Simulation summary

With HISS, we obtain for the (010) surface of ordered ZnSe0.5Te0.5 (Cm, #8) (6.2 Å film) (remark: doubtful: it includes the strain energy of another functional's geometry) a surface energy γ of 0.37 J/m².

Calculations on the (010) surface of LiLa2SbO6 (P21/c) (ending in O over O and La) with DFT (r2SCAN) yield a surface energy γ of 1.25 J/m².

With DFT (r2SCAN), we obtain for the (001) surface of sodium beryllium nitride NaBeN (P4/nmm, #129) a surface energy γ of 0.09 J/m².

Calculations on the (110) surface of B2 RhZn (14.7 Å film) with BLYP (remark: doubtful: it includes the strain energy of another functional's geometry) yield a surface energy γ of 1.29 J/m².

Calculations on the (100) surface of scandium arsenide Sc3As2 (Pnma, #62) (Sc-terminated, with As and Sc beneath) with DFT (r2SCAN) yield a surface energy γ of 1.10 J/m².

Calculations on the (001) surface of yttrium aluminum silicide Y2Al3Si2 (C2/m, #12) (12.9 Å film) with hybrid DFT (HSE06) (remark: doubtful: it includes the strain energy of another functional's geometry) yield a surface energy γ of 1.27 J/m².

Calculations on the (0001) surface of 1T-HfS2 (P-3m1) (ending in S over Hf) with r²SCAN+rVV10 yield a surface energy γ of 0.15 J/m².

Calculations on the (10-12) surface of BI3 (P63/m, #176) with r²SCAN+rVV10 yield a surface energy γ of 0.12 J/m².

With DFT-PBEsol, we obtain for the (001) surface of ordered Ga0.5Al0.5P (P21/m, #11) (19.3 Å film) a surface energy γ of 0.49 J/m².

Calculations on the (101) surface of Sr3Ga2O6 (I4/mmm) (7.6 Å film) with hybrid DFT (HSE06) yield a surface energy γ of 0.82 J/m².

Calculations on the (001) surface of Ac2O2Te (I4/mmm, #139) with r²SCAN+rVV10 yield a surface energy γ of 0.86 J/m².

With DFT (r2SCAN), we obtain for the (01-1) surface of mercury titanium oxide HgTi2O5 (P-1, #2) a surface energy γ of 0.58 J/m².

Calculations on the (101) surface of zinc tantalum oxide ZnTaO3 (P-1, #2) with DFT (r2SCAN) yield a surface energy γ of 0.74 J/m².

With DFT (r2SCAN), we obtain for the (112) surface of MgPtGe (Pnma) a surface energy γ of 0.99 J/m².

With DFT (r2SCAN), we obtain for the (001) surface of manganese arsenide Mn3As (Cmcm, #63) (Mn3As-terminated, with Mn3As beneath) a surface energy γ of 1.15 J/m².

Calculations on the (0001) surface of lithium lutetium oxide LiLuO2 (R-3m, #166) (another cut) with DFT (r2SCAN) (remark: may be polar) yield a surface energy γ of 2.31 J/m².

Calculations on the (010) surface of ordered K1.5Na0.5RuO4 (C2/c, #15) with DFT (r2SCAN) yield a surface energy γ of 0.34 J/m².

Calculations on the (112) surface of silver manganese sulfide AgMnS2 (I-42d, #122) with DFT (r2SCAN) yield a surface energy γ of 0.48 J/m².

With DFT (r2SCAN), we obtain for the (001) surface of lithium tantalum oxide Li2TaO3 (Immm, #71) (Li-terminated, with O beneath) a surface energy γ of 1.05 J/m².

With DFT-PBEsol, we obtain for the (010) surface of SiC (Cm, #8) (4.4 Å film) a surface energy γ of 1.19 J/m². Measurements on SiC (phase not stated) find a mean surface energy of 2.8 J/m² (ceramic).

With r²SCAN+rVV10, we obtain for the (102) surface of PbI2Cl2 (C2/c, #15) (remark: perhaps lowered by a distortion) a surface energy γ of 0.12 J/m².

With r²SCAN+rVV10, we obtain for the (331) surface of gallium bismuth arsenide Ga4Bi3As (P-43m, #215) a surface energy γ of 0.64 J/m².

Calculations on the (010) surface of Cu2SiTe3 (Cc, #9) with r²SCAN+rVV10 yield a surface energy γ of 0.53 J/m².

With DFT (r2SCAN), we obtain for the (010) surface of intermetallic Sc2ZrCo (Pnma, #62) (no spin) a surface energy γ of 1.45 J/m².

With DFT (r2SCAN), we obtain for the (001) surface of baddeleyite-type NbON (P21/c, #14) (N-terminated, with O beneath) a surface energy γ of 1.61 J/m².

Calculations on the (001) surface of thallium mercury telluride Tl2Hg3Te4 (C2/c, #15) with r²SCAN+rVV10 yield a surface energy γ of 0.27 J/m².

With DFT (r2SCAN), we obtain for the (001) surface of BaAu2In2 (Pnma) a surface energy γ of 0.66 J/m².

Calculations on the (11-23) surface of cadmium indium sulfide Cd3In2S6 (R3, #146) with r²SCAN+rVV10 yield a surface energy γ of 0.62 J/m².

With DFT (r2SCAN), we obtain for the (100) surface of lanthanum iridium tin phosphide LaIr2SnP (P4/nmm, #129) (LaIr2SnP-terminated, with LaIr2SnP beneath) a surface energy γ of 1.43 J/m².

With DFT (r2SCAN), we obtain for the (103) surface of intermetallic Ta2Ru4ZnSn (I41/amd, #141) a surface energy γ of 2.61 J/m².

With r²SCAN+rVV10, we obtain for the (411) surface of Sb (Im-3m, #229) (remark: perhaps lowered by a distortion) a surface energy γ of 0.23 J/m².

Calculations on the (01-18) surface of InSbTeSe2 (R3m, #160) with DFT (r2SCAN) yield a surface energy γ of 0.23 J/m².